Simulation summary

When holes in Sr₅Bi₂OS (space group P4/mmm) is calculated with HSE06+SOC, the thermoelectric power (TEP) at 900 K with doping of 1e+18 per cubic centimetre is 459 μV K⁻¹, the thermoelectric power (TEP) at 900 K with doping of 1e+19 per cubic centimetre is 274 μV K⁻¹ and the thermoelectric power (TEP) at 900 K with doping of 1e+20 per cubic centimetre is 103 μV K⁻¹.
We ran r2SCAN+U shifted to the HSE06 gap on Sr₄ScMoO₈ (space group P2/m) and found that its real part of the refractive index for E ∥ b at 589 nm is 2.14, its refractive index for 589 nm light polarised parallel to the a-axis is 2.14 and its refractive index along c* at a wavelength of 589 nm is 2.18.
When TaO(AsO₄) (space group P4/n) is calculated with r2SCAN meta-GGA, the shortest As–O distance is 1.68 angstrom and the shortest Ta–O distance is 1.83 angstrom.
When Ba₃Bi₂ (space group P-3m1) (absolute temperature 300 K) is calculated with r2SCAN+rVV10, the third- to second-order force ratio F3/F2 in percent at classical thermal displacements is 21, the 100 × τ_4ph⁻¹/τ_total⁻¹ for heat-carrying modes is 11 and the Wigner coherence term as a percentage of total κL is 7.
We ran r2SCAN meta-GGA on the (001) surface of Sc2Mg2CuAgAu2 (space group P-4m2) (ending in AgAu over ScMg) and found that its WF is 4.27 eV.
When Nb₂MnFe₂Al (space group Cmcm) is calculated with rev-vdW-DF2, the computed VBM–CBM gap is 0.00 eV.
We ran r2SCAN meta-GGA on MnZrS₃ (space group P2₁/m) (absolute temperature 600 K) and found that its phonon thermal conductivity is 2.0 W/(m K), its κL (isotopically pure) is 2.0 W/(m K), its κph with boundary scattering for 100 nm grains is 1.7 W/(m K), its lattice heat diffusivity is 0.95 mm²/s, its CV per unit volume is 2.15 MJ/(m³ K) and its anharmonic phonon line width in % of frequency (heat-capacity-weighted average) is 4.9.
When Ti3Ru3BP2 (space group P-62m) is calculated with PET-OMat-S (machine-learned potential), the elastic stiffness c44 is 118.5 GPa, the ν (Hill average) is 0.295, the longitudinal wave velocity of the polycrystalline aggregate is 6.741 km/s, the S-wave velocity of the polycrystalline material is 3.633 km/s and the Debye temperature from elastic constants is 513.4 K.